Calculated properties

With GGA-PBEsol, we obtain for NaH₂I (#59) (remark: doubtful: two programs disagree under PBEsol) a cell volume V (Z = 2) of 200.4 Å³ and a volume per atom of 25.05 Å³.
Calculations on CoNi₂Pd (#10) with GGA-PBEsol yield a cell volume V (4 atoms) of 46.50 Å³.
Calculations on Hf₃TiC₂N₂ (#187) with GGA-PBEsol yield a cell volume V of 90.85 Å³ and a number of formula units Z of 1.
Calculations on Lu2TeO6 (P21212) with HSE yield a cell volume V of 238.1 Å³ and a number of atoms in the cell of 18.
Calculations on Pt₃Cd₃In₂ (#25) with MACE-MPA-0 (machine-learned potential) yield a cell volume V of 151.0 Å³ and a number of atoms in the cell of 8.
With r²SCAN+rVV10, we obtain for Ba₂HgIrO₆ (#225) a cell volume V (Z = 4) of 590.0 Å³.
With HSE, we obtain for WNiGe (Pnma) a cell volume V (12 atoms) of 160.3 Å³ and a volume per atom of 13.36 Å³.
With TM, we obtain for Ir₃PtAl₄ (#166) a cell volume V (hexagonal axes, Z = 3) of 325.7 Å³ and a volume per atom of 13.57 Å³.
Calculations on MoTc4Si3 (C2/m) with r²SCAN yield a cell volume V of 431.4 Å³ and a number of atoms in the cell of 32.
Calculations on RaAg₂SiS₄ (#121) with HSE yield a cell volume V (16 atoms) of 383.0 Å³.
With r²SCANh, we obtain for Pb4V2O4(Se2O5)(SeO3)4 (Fdd2) a cell volume V of 4023 Å³ and a number of atoms in the cell of 264.
Calculations on Sn4S5Te3 (Cm) with PBE+D3(BJ) yield a cell volume V of 622.1 Å³ and a number of atoms in the cell of 24.
Calculations on Mn₅VO₈ (#8) with r²SCAN+U yield a cell volume V (28 atoms) of 316.7 Å³.
Calculations on Ti₃TaAl₂N₂ (#164) with GGA-PBEsol yield a cell volume V (Z = 2) of 208.8 Å³.
With r²SCAN+D3(BJ), we obtain for GaB₅N₃P₃ (#156) a cell volume V of 116.9 Å³ and a number of atoms in the cell of 12.
Calculations on CoNiSi (F-43m) with r²SCAN (remark: doubtful) yield a cell volume V (Z = 4) of 152.6 Å³ and a volume per atom of 12.72 Å³.
Calculations on BaPbMo2O8 (I-4) with vdW-DF-C09 yield a cell volume V of 371.8 Å³, a number of atoms in the cell of 24 and a volume per atom of 15.49 Å³.
Calculations on S₂Cl₂ (#43) with r²SCAN+rVV10 yield a cell volume V of 917.4 Å³ and a number of atoms in the cell of 32.
Calculations on SrIrNi (#74) with HSE yield a cell volume V (12 atoms) of 213.4 Å³ and a volume per atom of 17.78 Å³.
With r²SCAN+rVV10, we obtain for Rb2NaAu3Bi2 (P21/m) a cell volume V of 485.6 Å³, a number of atoms in the cell of 16 and a volume per atom of 30.35 Å³.
Calculations on Ga₄TeSeS₂ (#8) with r²SCAN+D3(BJ) yield a cell volume V (16 atoms) of 390.6 Å³.
Calculations on TlY₃F₁₀ (#225) with r²SCAN yield a cell volume V (Z = 8) of 1562 Å³.
With r²SCAN+rVV10, we obtain for Ga3Se2S2 (C2/m) a cell volume V of 273.0 Å³ and a number of formula units Z of 2.
With GGA-PBE, we obtain for paraelectric LiNbO₃ a cell volume V (hexagonal axes) of 330.5 Å³, a number of formula units Z of 6 and a volume per atom of 11.02 Å³.